{"compound": "La3Si4", "space_group": "No. 71", "method": "r2SCAN", "bulk modulus [GPa]": 78}
{"compound": "TiAg2", "space_group": "No. 191", "method": "HSE06", "bulk modulus [GPa]": 114}